Calculated properties

1. rhombohedral Ba₃SrZn₂W₂O₁₂ (#160), Ba on the Sr site, in the growth that favours it most: r²SCAN with HSE06 band edges (remark: further charges may be stable) defect formation energy at mid-gap 0.04 eV
2. Ca2SiB2O7 (P-421m), F on O's site, site 4e at 0.36 0.86 0.75, in the growth that favours it most: r²SCAN with HSE06 band edges defect formation energy at mid-gap 0.70 eV
3. cubic Cd₃BeS₄ (#215), Be monovacancy, in the growth that favours it most: r²SCAN with HSE06 band edges (remark: further charges may be stable) defect formation energy at mid-gap 1.73 eV
4. orthorhombic Ag₂SnSeS₂ (#36), Al substitutional on Sn, in the growth that favours it most: r²SCAN+rVV10 with HSE06 band edges defect formation energy at mid-gap 0.57 eV
5. orthorhombic calcium indium sulfide (#66), interstitial S, in the growth that favours it most: r²SCAN with HSE06 band edges (remark: further charges may be stable) defect formation energy at mid-gap 1.25 eV
6. tetragonal CsLiHgTe₂ (#119), Mg substitutional on Li, in the growth that favours it most: r²SCAN+rVV10 with HSE06 band edges defect formation energy at mid-gap 0.02 eV
7. monoclinic InAl₃N₄ (#8), C substitutional on N, site 2a at 0.69 0 0.69, in equilibrium with the phases into which the crystal would decompose: r²SCAN with HSE06 band edges defect formation energy at mid-gap 3.77 eV
8. monoclinic InSb₂S₄Cl (#12), In on the Sb site, site 4i at 0.45 0 0.22, in the growth that favours it most: r²SCAN+rVV10 with HSE06 band edges (remark: further charges may be stable) defect formation energy at mid-gap 0.71 eV
9. SrGa2Ge2O8 (P21/c), Ge on Ga's site, site 4e at 0.07 0.69 0.05, in the growth that favours it most: r²SCAN with HSE06 band edges defect formation energy at mid-gap -0.81 eV
10. BaSb2O6 (P-31m), C on O's site, in the growth that favours it most: r²SCAN with HSE06 band edges (remark: further charges may be stable) defect formation energy at mid-gap 4.58 eV
11. M-type lutetium tantalate (#15), N substitutional on O, site 8f at 0.25 0.47 0.22, in the growth that favours it most: r²SCAN with HSE06 band edges defect formation energy at mid-gap 1.41 eV
12. ScInS2 (R-3m), Sn on In's site, in the growth that favours it most: r²SCAN with HSE06 band edges defect formation energy at mid-gap 0.96 eV
13. dreyerite (BVO), Cl substitutional on O, in the growth that favours it most: r²SCAN with HSE06 band edges (remark: further charges may be stable) defect formation energy at mid-gap 1.43 eV
14. cubic antiperovskite Ca₃GeO (#221), interstitial Ca, in the growth that favours it most: r²SCAN with HSE06 band edges (remark: further charges may be stable) defect formation energy at mid-gap 4.92 eV
15. orthorhombic CsCdP₃O₉ (#62), F substitutional on O, site 4c at 0.36 0.25 0.57, in the growth that favours it most: r²SCAN with HSE06 band edges defect formation energy at mid-gap 0.68 eV
16. Cu2CdSnSe3S (Cm), Mg on Cu's site, in the growth that favours it most: r²SCAN with HSE06 band edges defect formation energy at mid-gap 0.40 eV
17. Ca3SiO (Pnma), F on O's site, in the growth that favours it most: r²SCAN with HSE06 band edges (remark: further charges may be stable) defect formation energy at mid-gap 0.54 eV
18. Hf3ZrO8 (P-1), Dy on Zr's site, in the growth that favours it most: r²SCAN with HSE06 band edges defect formation energy at mid-gap -0.10 eV
19. tetragonal strontium stannate, vanadium substitutional on Sn, in the growth that favours it most: r²SCAN with HSE06 band edges defect formation energy at mid-gap 0.20 eV
20. zinc-blende GeSi (#216), Zn interstitial, in the growth that favours it most: r²SCAN with HSE06 band edges (remark: further charges may be stable) defect formation energy at mid-gap 2.54 eV
21. dolomite CaMg(CO3)2 (R-3), Cl on O's site, in the growth that favours it most: r²SCAN with HSE06 band edges defect formation energy at mid-gap 3.26 eV
22. monoclinic Cu₂HgSnSeS₃ (#8), Al substitutional on Sn, in the growth that favours it most: r²SCAN with HSE06 band edges defect formation energy at mid-gap 0.65 eV
23. orthorhombic Y₂TiO₅ (#62), H interstitial, in the growth that favours it most: r²SCAN with HSE06 band edges defect formation energy at mid-gap 0.59 eV
24. rutile (titania), Sc substitutional on Ti, in the growth that favours it most: r²SCAN with HSE06 band edges (remark: further charges may be stable) defect formation energy at mid-gap 0.40 eV